Computed values

Zn$_{8}$Ag$_{2}$AuCu$_{3}$ (space group #6) was studied in SG4 (remark: doubtful: it includes the strain energy of another functional's geometry), where its ΔE$_{mix}$ vs. R$\bar{3}$m Au$_{2}$AgZn$_{4}$ and R$\bar{3}$m Cu$_{2}$AgZn$_{4}$ equals 19.94 meV/atom.